Calculated properties

formula	space group	system	theory	remark	result
lanthanum yttrium vanadium oxide (La3YV4O16)	C222	-	r2SCAN meta-GGA	-	isochoric specific heat at 298 K 0.466 J/(g K)
barium lanthanum zinc oxide (BaLa2ZnO5)	I4/mcm	nitrogen dopant on an oxygen site, Wyckoff 16l, (x, y, z) = (0.15, 0.65, 0.37), allowed chemical potentials minimizing the defect's ΔH_f	r2SCAN with HSE06 band edges	further charges may be stable	formation energy with Fermi level at valence band top (charge +2) 0.57 eV; formation energy with Fermi level at valence band top (charge +1) 1.54 eV; formation energy with Fermi level at valence band top (charge 0) 2.55 eV; formation energy with Fermi level at valence band top (charge -1) 4.30 eV
yttrium vanadium oxide (Y2V2O7)	P-1	(01-1) surface, O termination above 2 V, from the bulk band edges	r2SCAN+U	-	surface electron affinity 4.66 eV
intermetallic CoIr2	Pnma	-	r2SCAN meta-GGA	-	energy of formation 0.05 eV per atom